First-principles data

We ran PET-OMat-S+D3(BJ) (machine-learned potential) on O₈TaTi₂Y (I-4m2, no. 119) and found that its cell volume V (24 atoms) is 299.8 Å³.
We ran PET-OMAD-S+D3(BJ) (machine-learned potential) on LiCdP (R-3m) and found that its unit-cell volume (hexagonal axes) is 318.9 Å³ and its number of atoms in the cell is 18.
We ran r2SCAN+rVV10 on C₂₈H₂₆N₄O₄ (P-1, no. 2) and found that its volume of the unit cell (Z = 1) is 590.2 Å³ and its volume per atom is 9.520 Å³.
We ran r²SCAN on Al₄Nb₂Y (I4/mmm, no. 139) and found that its cell volume V is 259.4 Å³ and its number of formula units Z is 2.
We ran GGA-PBEsol on Li₄N₄NbSc (P2/m, no. 10) and found that its volume of the conventional unit cell is 93.80 Å³ and its number of atoms in the cell is 10.
We ran PET-OMat-S (machine-learned potential) on AgCrO₄Sr₂ (P4/mmm, no. 123) (remark: not the ground state) and found that its unit cell volume (Z = 1) is 119.5 Å³ and its volume per atom is 14.94 Å³.
We ran r²SCAN on Pd₅RhZn₆ (Cmmm, no. 65) and found that its volume of the unit cell is 330.7 Å³, its number of atoms in the cell is 24 and its volume per atom is 13.78 Å³.
When RuAl2 (Cmcm) is calculated with GGA-PBEsol, the unit cell volume is 164.6 Å³ and the number of atoms in the cell is 12.
When rock-salt PbSe (Fm-3m, no. 225) is calculated with DFT-LDA, the unit-cell volume (Z = 4) is 216.4 Å³.
We ran r2SCAN+rVV10 on CaAl2Si2-type BaCd2As2 (P-3m1) and found that its volume of the unit cell (5 atoms) is 136.6 Å³ and its volume per atom is 27.33 Å³.
We ran r2SCAN+U on Ba₃FeNaO₆ (R-3c, no. 167) and found that its volume of the unit cell (hexagonal axes, Z = 6) is 1021 Å³.
When Mg₃N₄SiSr (I4₁/a, no. 88) is calculated with GGA-PBEsol, the volume of the unit cell is 1796 Å³ and the number of formula units Z is 16.
When Ru3Te2 (R32) is calculated with SCAN, the volume of the conventional unit cell (hexagonal axes, Z = 3) is 286.3 Å³ and the volume per atom is 19.09 Å³.
When Bi₂GeS₄ (I-4m2, no. 119) is calculated with PET-OMAD-S (machine-learned potential), the cell volume is 333.5 Å³ and the number of atoms in the cell is 14.
We ran GGA-PBEsol on Ga₃Zr₂ (Cmcm, no. 63) and found that its unit cell volume is 357.7 Å³ and its number of atoms in the cell is 20.
When CuO₆Sc₂Te (P4₂/mnm, no. 136) is calculated with r2SCAN+rVV10, the cell volume V (Z = 2) is 247.0 Å³.
When Zr3VNi8Ga4 (Pm-3m) is calculated with PET-OMat-S (machine-learned potential), the volume of the unit cell is 219.5 Å³ and the number of atoms in the cell is 16.
When O₈SnTi₃ (C222, no. 21) is calculated with GGA-PBEsol, the unit cell volume (Z = 2) is 289.1 Å³.
When GaAlN2 (P3m1) is calculated with GGA-PBE, the conventional cell volume is 179.1 Å³ and the number of formula units Z is 4.
We ran r²SCAN on Al₃Ir₂La (Cmcm, no. 63) and found that its unit cell volume (Z = 4) is 443.0 Å³.
When Pd2SeS (P42/m) is calculated with r2SCAN+rVV10, the volume of the unit cell is 590.1 Å³, the number of formula units Z is 8 and the volume per atom is 18.44 Å³.
We ran r²SCAN on BiHfSc (I4/mmm, no. 139) and found that its unit cell volume is 286.4 Å³ and its number of atoms in the cell is 12.
We ran MS2 on Ge₂Y (P6/mmm, no. 191) and found that its conventional cell volume is 63.70 Å³ and its number of atoms in the cell is 3.
When InMnNi₂ (P4/mmm, no. 123) is calculated with SevenNet-0 (machine-learned potential), the unit cell volume is 56.27 Å³, the number of atoms in the cell is 4 and the volume per atom is 14.07 Å³.
We ran GGA-PBEsol on Na2Te5 (C2/m) and found that its volume of the unit cell is 452.1 Å³ and its number of formula units Z is 2.
When AlLa₂O₆Ru (P4/mmm, no. 123) is calculated with SevenNet-0 (machine-learned potential), the unit cell volume is 118.8 Å³ and the number of formula units Z is 1.
When CaGa₂Ge₂Sr₂ (Immm, no. 71) is calculated with GGA-PBEsol, the unit cell volume is 360.4 Å³ and the number of atoms in the cell is 14.
We ran GGA-PBEsol on PtSi (Pmmn, no. 59) and found that its unit cell volume is 57.30 Å³, its number of formula units Z is 2 and its volume per atom is 14.33 Å³.
When TiV5Mo2 (I4/mmm) is calculated with HSE, the volume of the unit cell (Z = 2) is 224.4 Å³ and the volume per atom is 14.02 Å³.
When AsAuTe (Cm, no. 8) is calculated with optB88-vdW, the unit cell volume is 313.7 Å³ and the number of formula units Z is 4.
When K₂O₃Pb (Cmc2₁, no. 36) is calculated with GGA-PBE, the unit cell volume (24 atoms) is 467.5 Å³ and the volume per atom is 19.48 Å³.
We ran r²SCAN on CoMnSe₂ (I-42d, no. 122) and found that its unit-cell volume (Z = 4) is 366.7 Å³ and its volume per atom is 22.92 Å³.